rock-salt InTe
functional: revPBE+D3
remark: the same as without the splitting, since it is a metal in revPBE+D3
highest Γ-point phonon frequency including LO-TO splitting: 97.4 cm⁻¹